crystal, symmetry, method, result
MgCd2ZnSO3, Pm, MACE-MPA-0 (machine-learned potential), volume of the conventional unit cell (8 atoms) 137.0 Å³
Pd-Zn compound Pd5Zn3, "Cmmm, No. 65", DFT-r2SCAN, unit cell volume 229.3 Å³; number of atoms in the cell 16